Simulation summary

NiAs-type ScTe by GGA-PBEsol => unit-cell volume (Z = 2) 98.16 Å³, volume per atom 24.54 Å³
TlAgHg3S4 (C2) by r²SCAN+rVV10 => unit-cell volume 443.5 Å³, number of atoms in the cell 18
Ag2MgO2 (silver magnesium oxide) (No. 164) by r²SCAN => unit-cell volume (Z = 1) 68.15 Å³
CrBiTe2 (chromium bismuth telluride) (No. 166) by SevenNet-l3i5 (machine-learned potential) => unit-cell volume (hexagonal axes, Z = 3) 354.7 Å³, volume per atom 29.56 Å³
Cu3Sc2InO6 (copper scandium indium oxide) (No. 12) by r²SCAN => unit-cell volume (24 atoms) 313.5 Å³
BaAg5 intermetallic (No. 191) by GGA-PBEsol => unit-cell volume (Z = 1) 130.1 Å³
CdPuO4 (cadmium plutonium oxide) (No. 65) by r²SCAN+U => unit-cell volume (Z = 2) 167.8 Å³
DyCuGe3 (dysprosium copper germanide) (No. 65) by r²SCAN => unit-cell volume 371.8 Å³, number of atoms in the cell 20
Ge1 Li2 S4 Zn1 (No. 121) by r²SCANh => unit-cell volume 314.1 Å³, number of atoms in the cell 16
VO (vanadium oxide) (No. 59) by r²SCAN+U => unit-cell volume 40.04 Å³, number of formula units Z 2
CsRbCd2Br6 (cesium rubidium cadmium bromide) (No. 225) by MACE-MPA-0 (machine-learned potential) => unit-cell volume 1424 Å³, number of formula units Z 4, volume per atom 35.61 Å³
Nb11Mo intermetallic (No. 71) by HSE => unit-cell volume 422.7 Å³, number of atoms in the cell 24, volume per atom 17.61 Å³
CoPt2Ni2 (R3m) by PET-OMat-S (machine-learned potential) => unit-cell volume (hexagonal axes, 15 atoms) 195.7 Å³
HfNb2Ta6C6 (hafnium niobium tantalum carbide) (No. 71) by r²SCAN => unit-cell volume (Z = 2) 396.3 Å³
Ca2Pd3Pt (R-3m) by r²SCAN => unit-cell volume (hexagonal axes) 337.3 Å³, number of atoms in the cell 18
Na4WO5 (sodium tungsten oxide) (No. 2) by r²SCAN => unit-cell volume (Z = 2) 236.6 Å³, volume per atom 11.83 Å³
Cl3 I3 K1 Ta1 (No. 160) by r²SCAN+rVV10 => unit-cell volume (hexagonal axes, 24 atoms) 933.6 Å³, volume per atom 38.90 Å³
SrAl2Se4 (strontium aluminum selenide) (No. 97) by GGA-PBEsol => unit-cell volume (14 atoms) 363.7 Å³
C3 Hf5 N3 Nb1 (No. 156) by CHGNet 0.3.0 (machine-learned potential) => unit-cell volume (12 atoms) 143.5 Å³
LaSc2Ga2 (I4/mmm) by r²SCAN+SOC => unit-cell volume (10 atoms) 242.0 Å³
CaMg2Sb2 (calcium magnesium antimonide) (No. 12) by LDA => unit-cell volume (10 atoms) 266.8 Å³, volume per atom 26.68 Å³
ScZrRuFe intermetallic (No. 216) by HSE => unit-cell volume 256.6 Å³, number of atoms in the cell 16, volume per atom 16.03 Å³
C5 Si4 Zr1 (No. 156) by r²SCAN => unit-cell volume (Z = 1) 114.6 Å³
Cd1 S4 Se1 Te1 Zn5 (No. 8) by MACE-MPA-0+D3(BJ) (machine-learned potential) => unit-cell volume 531.1 Å³, number of formula units Z 2